DFT results

molybdenum sulfoselenide [No. 164], interstitial H, at the allowed chemical potentials that minimize its formation energy by r2SCAN+rVV10 with HSE06 band edges (remark: further charges may be stable) → ΔEf(q = +1) with the Fermi energy at the VBM 1.15 eV, ΔEf(q = -1) with the Fermi energy at the VBM 3.37 eV
SrRh₂(P₂O₇)₂ [No. 2], electron carriers by HSE06 + SOC → Seebeck coefficient at 900 K and a carrier concentration of 1e+18 cm⁻³ -757 μV/K, Seebeck coefficient at 900 K and a carrier concentration of 1e+19 cm⁻³ -559 μV/K, Seebeck coefficient at 900 K and a carrier concentration of 1e+20 cm⁻³ -361 μV/K, Seebeck coefficient at 900 K and a carrier concentration of 1e+21 cm⁻³ -164 μV/K